Simulation summary

[PBEsol+D3(BJ)] MgIn2SnO6 in R3, rhombohedral, neutral point defect Mg_In (site 2 of 2), supercell size: 40 atoms (remark: doubtful: the moment doesn't fit the electron count, so bands are partly filled on this k-mesh): net spin moment of the cell = 0.792 μB, largest spin moment on one atom = 0.068 μB
[r2SCAN+D3(BJ)] zincblende magnesium sulphide, neutral point defect V_Mg, supercell size: 54 atoms: net spin moment of the cell = 2 μB, largest spin moment on one atom = 0.282 μB
[PBEsol] Ga3Al2B3P8 in P222, orthorhombic, neutral point defect V_P (next to 1 B), supercell size: 32 atoms (remark: doubtful): net spin moment of the cell = 0.325 μB, largest spin moment on one atom = 0.030 μB
[r2SCAN+D4] MgAl2O4 (magnesium aluminum oxide) in Cmcm, orthorhombic, point defect Au_Mg, 1/10 substitution: net spin moment of the cell = 1 μB, largest spin moment on one atom = 0.507 μB
[r2SCAN0] Sn6GeSi5 in P3m1, neutral Sn vacancy (site 3 of 6), 36-atom cell (remark: doubtful): net spin moment of the cell = 2 μB